[r2SCAN+rVV10 shifted to the HSE06 gap] monoclinic C9H10O3 in #4: photon energy at which the direct absorption coefficient reaches 1 μm⁻¹ = 4.63 eV, theoretical absorption onset relative to the band gap = 0.07 eV, photon energy at which the direct absorption coefficient reaches 10 μm⁻¹ = 5.09 eV, absorption coefficient at 589 nm from direct transitions = 0.00 per μm, ideal solar cell efficiency η (thickness L = 0.5 μm, direct absorption) = 0.0 %
[r2SCAN+U+rVV10 shifted to the HSE06 gap] rhombohedral MnSn3Br8 in #166: photon energy at which the direct absorption coefficient reaches 1 μm⁻¹ = 3.17 eV, theoretical absorption onset relative to the band gap = 0.16 eV, photon energy at which the direct absorption coefficient reaches 10 μm⁻¹ = 3.66 eV, absorption coefficient at 589 nm from direct transitions = 0.00 per μm, ideal solar cell efficiency η (thickness L = 0.5 μm, direct absorption) = 2.9 %
[r2SCAN shifted to the HSE06 gap] monoclinic NaVMoO6 in #8: photon energy at which the direct absorption coefficient reaches 1 μm⁻¹ = 4.28 eV, theoretical absorption onset relative to the band gap = 0.03 eV, photon energy at which the direct absorption coefficient reaches 10 μm⁻¹ = 4.58 eV, absorption coefficient at 589 nm from direct transitions = 0.00 per μm, ideal solar cell efficiency η (thickness L = 0.5 μm, direct absorption) = 0.0 %
[r2SCAN+rVV10 shifted to the HSE06 gap] Cs3CaCd2Br9 in P-3m1: photon energy at which the direct absorption coefficient reaches 1 μm⁻¹ = 3.56 eV, theoretical absorption onset relative to the band gap = 0.32 eV, photon energy at which the direct absorption coefficient reaches 10 μm⁻¹ = 4.81 eV, absorption coefficient at 589 nm from direct transitions = 0.00 per μm, ideal solar cell efficiency η (thickness L = 0.5 μm, direct absorption) = 1.1 %
[r2SCAN shifted to the HSE06 gap with spin–orbit coupling] rhombohedral Pb8Y6OF32 in #148: photon energy at which the direct absorption coefficient reaches 1 μm⁻¹ = 5.05 eV, theoretical absorption onset relative to the band gap = 0.02 eV, photon energy at which the direct absorption coefficient reaches 10 μm⁻¹ = 5.05 eV, absorption coefficient at 589 nm from direct transitions = 0.00 per μm, ideal solar cell efficiency η (thickness L = 0.5 μm, direct absorption) = 0.0 %
[r2SCAN shifted to the HSE06 gap] tetragonal Li6Te2S in #139: photon energy at which the direct absorption coefficient reaches 1 μm⁻¹ = 3.77 eV, theoretical absorption onset relative to the band gap = 0.53 eV, photon energy at which the direct absorption coefficient reaches 10 μm⁻¹ = 4.85 eV, absorption coefficient at 589 nm from direct transitions = 0.00 per μm, ideal solar cell efficiency η (thickness L = 0.5 μm, direct absorption) = 0.5 %
[r2SCAN shifted to the HSE06 gap] tetragonal Ba4ZnTiTa2O12 in #141: photon energy at which the direct absorption coefficient reaches 1 μm⁻¹ = 4.09 eV, theoretical absorption onset relative to the band gap = 0.33 eV, photon energy at which the direct absorption coefficient reaches 10 μm⁻¹ = 4.38 eV, absorption coefficient at 589 nm from direct transitions = 0.00 per μm, ideal solar cell efficiency η (thickness L = 0.5 μm, direct absorption) = 0.0 %
[r2SCAN shifted to the HSE06 gap] monoclinic Na3Li2SbO5 in #12: photon energy at which the direct absorption coefficient reaches 1 μm⁻¹ = 4.51 eV, theoretical absorption onset relative to the band gap = 0.49 eV, photon energy at which the direct absorption coefficient reaches 10 μm⁻¹ = 4.99 eV, absorption coefficient at 589 nm from direct transitions = 0.00 per μm, ideal solar cell efficiency η (thickness L = 0.5 μm, direct absorption) = 0.0 %
[r2SCAN shifted to the HSE06 gap] monoclinic K2Cu2TeO6 in #12: photon energy at which the direct absorption coefficient reaches 1 μm⁻¹ = 3.91 eV, theoretical absorption onset relative to the band gap = 0.04 eV, photon energy at which the direct absorption coefficient reaches 10 μm⁻¹ = 3.92 eV, absorption coefficient at 589 nm from direct transitions = 0.00 per μm, ideal solar cell efficiency η (thickness L = 0.5 μm, direct absorption) = 0.1 %
[r2SCAN+U shifted to the HSE06 gap] orthorhombic MgNiPt2O6 in #65: photon energy at which the direct absorption coefficient reaches 1 μm⁻¹ = 3.00 eV, theoretical absorption onset relative to the band gap = 0.31 eV, photon energy at which the direct absorption coefficient reaches 10 μm⁻¹ = 3.37 eV, absorption coefficient at 589 nm from direct transitions = 0.00 per μm, ideal solar cell efficiency η (thickness L = 0.5 μm, direct absorption) = 4.7 %
[r2SCAN+rVV10 shifted to the HSE06 gap] triclinic C22H30MgN4O12 in #2: photon energy at which the direct absorption coefficient reaches 1 μm⁻¹ = 4.59 eV, theoretical absorption onset relative to the band gap = 0.02 eV, photon energy at which the direct absorption coefficient reaches 10 μm⁻¹ = 4.59 eV, absorption coefficient at 589 nm from direct transitions = 0.00 per μm, ideal solar cell efficiency η (thickness L = 0.5 μm, direct absorption) = 0.0 %
[r2SCAN+rVV10 shifted to the HSE06 gap] PaHBr6 in P-1: photon energy at which the direct absorption coefficient reaches 1 μm⁻¹ = 3.47 eV, theoretical absorption onset relative to the band gap = 0.17 eV, photon energy at which the direct absorption coefficient reaches 10 μm⁻¹ = 3.62 eV, absorption coefficient at 589 nm from direct transitions = 0.00 per μm, ideal solar cell efficiency η (thickness L = 0.5 μm, direct absorption) = 1.5 %